{"compound": "RbEuSiS4", "space_group": "P212121", "system": "at 300 K", "method": "r2SCAN+rVV10", "median speed (heat carriers along the worst direction) [km/s]": 1.2, "median lifetime (heat carriers along the worst direction) [ps]": 14}
{"compound": "PdSe6Br2", "space_group": "P-1", "system": "at 300 K", "method": "r2SCAN+rVV10", "median speed (heat carriers along the best direction) [km/s]": 1.5, "median lifetime (heat carriers along the best direction) [ps]": 7.1}
{"compound": "NaNbO2", "space_group": "P63/mmc", "system": "calculated at 600 K", "method": "DFT-r2SCAN", "median speed (heat carriers along the best direction) [km/s]": 3.3, "median lifetime (heat carriers along the best direction) [ps]": 3.9}
{"compound": "HfZrSeS5", "space_group": "Pm", "system": "calculated at 300 K", "method": "r2SCAN+rVV10", "median speed (heat carriers along the best direction) [km/s]": 2.4, "median lifetime (heat carriers along the best direction) [ps]": 24}